Crystal, Space group, Method, Result
Lu6AlGaN2, Fm-3m, optB88-vdW, cell volume 781.3 Å³; number of formula units Z 4
CdSnSe2, C2/m, rev-vdW-DF2, cell volume (Z = 2) 207.6 Å³; volume per atom 25.95 Å³
Sr3Bi2, R-3, PBEsol, cell volume (hexagonal axes) 1751 Å³; number of atoms in the cell 45
Mo6RuCo, Pm-3, optB86b-vdW, cell volume 118.1 Å³; number of formula units Z 1
HfTiN2, C2/m, r2SCAN, cell volume 255.1 Å³; number of atoms in the cell 24; volume per atom 10.63 Å³
rhombohedral Bi2Se3, R-3m, LDA, cell volume (hexagonal axes) 409.2 Å³; number of atoms in the cell 15
MnRuP4, P2/m, PBEsol, cell volume (Z = 1) 81.74 Å³; volume per atom 13.62 Å³
purple plague (AuAl2), Fm-3m, EAM (force field), cell volume (Z = 4) 238.5 Å³; volume per atom 19.87 Å³